DFT results

Q: What does r2SCAN+U give for Ba₃MnTi₂O₉ (P6₃mc) (temperature: 600 K)?
A: The lattice contribution to the thermal conductivity along a within one grain of size 100 nm is 2.2 W/m·K, the κL along b in a single 100 nm grain is 2.2 W/m·K and the intragrain lattice thermal conductivity along c for a grain size of 100 nm is 2.3 W/m·K.

Q: What does r2SCAN+rVV10 give for TaNbW₂S₈ (Pmm2)?
A: The density of states at the Fermi level with spin-orbit coupling is 0.38 per eV per atom and the E_coh (SOC) is 5.63 eV per atom.

Q: What does r2SCAN give for Zr₂Fe₃Al (R3̄m)?
A: The normalized volume derivative of the magnetic moment, (V/M)(dM/dV) is 1.26 and the bulk modulus (K) is 130 GPa.

Q: What does r2SCAN+rVV10 give for Ba₂AgPuS₅ (Cmc2₁)?
A: The ωp is 1.28 eV, the rms Fermi velocity ⟨v_F²⟩^(1/2) is 1.73 ×10⁵ m/s, the interconnect figure of merit ρλ is 60.0 ×10⁻¹⁶ Ω m², the minimum plasma frequency is 0.37 eV, the ωp,max is 1.79 eV and the ρλ product along the best axis is 31.5 ×10⁻¹⁶ Ω m².

Task: estimate the r2SCAN result for wadeite-type Rb₂HfSi₃O₉.
Answer: calculated min. direct gap (incl. SOC) 5.83 eV

Q: What does r2SCAN give for CaMnCoP₂ (I4̄m2)?
A: The minimum optical phonon frequency ω_min at the Γ point (imaginary modes negative) is 182.1 1/cm.

Task: estimate the r2SCAN result for Zr₄Os₂C (Fd3̄m).
Answer: elastic shear modulus 84.9 GPa, elastic modulus 222 GPa, Poisson's ratio ν 0.31, crystal density 10.4 g/cm3, bulk modulus (K) 194 GPa and universal anisotropy index A^U 0.01

Task: estimate the r2SCAN result for ZrWTc₂ (Fm3̄m).
Answer: calculated band gap 0.0 eV